At the HSE03 level, cubic KN2V (#227) shows a cell volume V of 547.6 Å³ and a number of formula units Z of 8.
According to r2SCAN+SOC, YTiN2 (R-3m) has a volume of the unit cell (hexagonal axes) of 140.7 Å³, a number of atoms in the cell of 12 and a volume per atom of 11.73 Å³.
At the r²SCAN level, orthorhombic CrFeLaMnN4 (#25) shows a volume of the unit cell of 88.32 Å³, a number of atoms in the cell of 8 and a volume per atom of 11.04 Å³.
According to r²SCAN, orthorhombic BaO6PbTi2 (#25) has a unit cell volume of 129.4 Å³ and a number of atoms in the cell of 10.
According to MACE-MPA-0 (machine-learned potential), monoclinic Ga4O8Sn (#12) has a unit cell volume of 312.8 Å³ and a number of formula units Z of 2.
At the rev-vdW-DF2 level, monoclinic AlAs2B (#12) shows a volume of the unit cell (Z = 4) of 295.0 Å³.
According to WC, AlN (Fm-3m) has a conventional cell volume (8 atoms) of 66.66 Å³ and a volume per atom of 8.333 Å³.
According to r2SCAN+U, rhombohedral Ac3O8PuRb4 (#166) has a cell volume V (hexagonal axes, Z = 3) of 993.1 Å³.
At the r2SCAN+U level, rhombohedral FeLi6O6 (#148) shows a volume of the unit cell (hexagonal axes, Z = 3) of 341.2 Å³.
At the r²SCAN level, trigonal AlGe2InSr (#156) shows a volume of the unit cell (Z = 1) of 125.1 Å³ and a volume per atom of 25.02 Å³.
At the rev-vdW-DF2 level, trigonal CCl2Ho2 (#164) shows a volume of the unit cell of 106.3 Å³ and a number of formula units Z of 1.
According to PET-OMAD-S (machine-learned potential), rhombohedral InN2Sc (#166) has a unit-cell volume (hexagonal axes) of 142.1 Å³ and a number of formula units Z of 3.